First-principles data

crystal; space group; system; method; remark; result
LuBiO3; Pnma; O vacancy, site 8d at 0.18 0.56 0.67, in the growth that favours it most; r2SCAN with HSE06 band edges; further charges may be stable; "defect formation energy at the valence band maximum (q = +2) -1.50 eV; defect formation energy at the valence band maximum (q = +1) 0.64 eV; defect formation energy at the valence band maximum (q = 0) 2.64 eV"
Ag2HgSiS4; I-42m, no. 121; S-on-Si antisite, at the chemical potential limit most favorable to the defect; r2SCAN with HSE06 band edges; -; "defect formation energy at the valence band maximum (q = +2) 1.19 eV; defect formation energy at the valence band maximum (q = +1) 1.63 eV; defect formation energy at the valence band maximum (q = 0) 2.24 eV; defect formation energy at the valence band maximum (q = -1) 3.34 eV; defect formation energy at the valence band maximum (q = -2) 4.64 eV"
delafossite AgAlO2; R-3m, no. 166; Si incorporated on the Al sublattice, Δμ from equilibrium with the host's decomposition products; r2SCAN with HSE06 band edges; further charges may be stable; defect formation energy at the valence band maximum (q = 0) 2.57 eV
TiSnO4; I4_1md, no. 109; Ti self-interstitial, at the chemical potential limit most favorable to the defect; r2SCAN with HSE06 band edges; further charges may be stable; "defect formation energy at the valence band maximum (q = +4) -8.37 eV; defect formation energy at the valence band maximum (q = +3) -5.54 eV"
ordered ZnSe0.75S0.25; R3m, no. 160; Se self-interstitial, at the chemical potential limit most favorable to the defect; r2SCAN with HSE06 band edges; -; defect formation energy at the valence band maximum (q = -1) 5.03 eV
NH4MgPO4·6H2O; Pmn21; Li on Mg's site, in equilibrium with the phases into which the crystal would decompose; r2SCAN+rVV10 with HSE06 band edges; further charges may be stable; "defect formation energy at the valence band maximum (q = +1) 1.99 eV; defect formation energy at the valence band maximum (q = 0) 1.94 eV; defect formation energy at the valence band maximum (q = -1) 4.23 eV"
Cu2SiS3; Cmc2_1, no. 36; Si-on-Cu antisite, at the chemical potential limit most favorable to the defect; r2SCAN with HSE06 band edges; further charges may be stable; "defect formation energy at the valence band maximum (q = +3) 1.33 eV; defect formation energy at the valence band maximum (q = +2) 1.73 eV; defect formation energy at the valence band maximum (q = +1) 1.91 eV; defect formation energy at the valence band maximum (q = 0) 3.46 eV; defect formation energy at the valence band maximum (q = -1) 5.01 eV"
Ba2Mg(BO3)2; R-3m, no. 166; O vacancy, at the chemical potential limit most favorable to the defect; r2SCAN with HSE06 band edges; -; "defect formation energy at the valence band maximum (q = +2) -3.96 eV; defect formation energy at the valence band maximum (q = +1) -1.38 eV; defect formation energy at the valence band maximum (q = 0) 1.92 eV; defect formation energy at the valence band maximum (q = -1) 7.10 eV; defect formation energy at the valence band maximum (q = -2) 12.51 eV"
orthorhombic YF3; Pnma; La on Y's site, in the growth that favours it most; r2SCAN with HSE06 band edges; -; "defect formation energy at the valence band maximum (q = 0) 0.31 eV; defect formation energy at the valence band maximum (q = -1) 9.94 eV"
CaMg(AsO4)F; C2/c, no. 15; Mn incorporated on the Mg sublattice, at the chemical potential limit most favorable to the defect; r2SCAN with HSE06 band edges; -; "defect formation energy at the valence band maximum (q = +2) -4.56 eV; defect formation energy at the valence band maximum (q = +1) -2.76 eV; defect formation energy at the valence band maximum (q = 0) 0.31 eV"
BaSi4O9; P-6c2, no. 188; Si self-interstitial, at the chemical potential limit most favorable to the defect; r2SCAN with HSE06 band edges; -; "defect formation energy at the valence band maximum (q = -2) 15.56 eV; defect formation energy at the valence band maximum (q = -3) 22.00 eV"
Ba2SrWO6; C2/m, no. 12; Dy incorporated on the Sr sublattice, at the chemical potential limit most favorable to the defect; r2SCAN with HSE06 band edges; further charges may be stable; defect formation energy at the valence band maximum (q = +1) -4.02 eV
MgSeO4; Pnma, no. 62; Cu incorporated on the Mg sublattice, Δμ from equilibrium with the host's decomposition products; r2SCAN with HSE06 band edges; further charges may be stable; defect formation energy at the valence band maximum (q = -1) 4.48 eV
Al6Ge5; R-3c, no. 167; Sb incorporated on the Ge sublattice, 12c site (0, 0, 0.14), most favorable growth conditions for this defect; r2SCAN with HSE06 band edges; -; "defect formation energy at the valence band maximum (q = +1) 0.11 eV; defect formation energy at the valence band maximum (q = 0) 0.93 eV"
In3PO4; P6_3, no. 173; Cu interstitial defect, at the chemical potential limit most favorable to the defect; r2SCAN with HSE06 band edges; -; defect formation energy at the valence band maximum (q = +1) 0.53 eV
wurtzite AlN; -; W interstitial defect, at the chemical potential limit most favorable to the defect; r2SCAN with HSE06 band edges; further charges may be stable; "defect formation energy at the valence band maximum (q = +3) 2.74 eV; defect formation energy at the valence band maximum (q = +2) 4.95 eV; defect formation energy at the valence band maximum (q = +1) 7.96 eV; defect formation energy at the valence band maximum (q = 0) 11.89 eV"
ordered In0.75Al0.25N; Cm, no. 8; Ho incorporated on the In sublattice, Wyckoff position 2a at (0.24, 0, 0.91), chemical potentials set by the host's decomposition phases; r2SCAN with HSE06 band edges; -; defect formation energy at the valence band maximum (q = 0) 0.70 eV
β-Mg2P2O7; -; Li interstitial defect, at the chemical potential limit most favorable to the defect; r2SCAN with HSE06 band edges; further charges may be stable; defect formation energy at the valence band maximum (q = +1) -2.13 eV
La2Ag2O2TeSe; P4mm, no. 99; Se vacancy, at the chemical potential limit most favorable to the defect; r2SCAN with HSE06 band edges; -; "defect formation energy at the valence band maximum (q = +2) 1.13 eV; defect formation energy at the valence band maximum (q = +1) 1.40 eV; defect formation energy at the valence band maximum (q = 0) 1.73 eV; defect formation energy at the valence band maximum (q = -1) 3.68 eV; defect formation energy at the valence band maximum (q = -2) 5.77 eV"
MgBeSn2As4; I-4, no. 82; Mg-on-Be antisite, at the chemical potential limit most favorable to the defect; r2SCAN+rVV10 with HSE06 band edges; -; "defect formation energy at the valence band maximum (q = 0) 0.08 eV; defect formation energy at the valence band maximum (q = -2) 3.50 eV"
Ca8AsP3I4; R-3m; I on P's site, in the growth that favours it most; r2SCAN+rVV10 with HSE06 band edges; further charges may be stable; "defect formation energy at the valence band maximum (q = +2) -2.84 eV; defect formation energy at the valence band maximum (q = +1) -0.80 eV; defect formation energy at the valence band maximum (q = 0) 1.42 eV"
HgGa4P4Se; R3m, no. 160; P-on-Se antisite, at the chemical potential limit most favorable to the defect; r2SCAN with HSE06 band edges; -; "defect formation energy at the valence band maximum (q = +1) 0.82 eV; defect formation energy at the valence band maximum (q = -1) 1.20 eV"
monoclinic AlNbO4; C2/m, no. 12; N incorporated on the O sublattice, Wyckoff position 4i (0.36, 0, 0.3), at the chemical potential limit that most favours the defect; r2SCAN with HSE06 band edges; -; "defect formation energy at the valence band maximum (q = +1) 1.54 eV; defect formation energy at the valence band maximum (q = 0) 2.70 eV; defect formation energy at the valence band maximum (q = -1) 4.97 eV"
Cu2MgSiSe3S; Cm, no. 8; Se vacancy, 2a (0.64, 0, 0.23), allowed μi giving the lowest defect ΔHf; r2SCAN with HSE06 band edges; -; "defect formation energy at the valence band maximum (q = +2) 1.44 eV; defect formation energy at the valence band maximum (q = +1) 2.18 eV; defect formation energy at the valence band maximum (q = 0) 2.42 eV; defect formation energy at the valence band maximum (q = -1) 4.04 eV; defect formation energy at the valence band maximum (q = -2) 5.93 eV"